According to r2SCAN, VNiZn2 [P4mm] has an energy above the ground-state hull of 51 meV atom⁻¹, an E_coh per atom of 3.21 eV/atom, a density of states at the Fermi level of 0.39 per eV per atom, a γ_band of 3.64 mJ/(mol K²) and a crystallographic density Dx of 7.82 g/cc.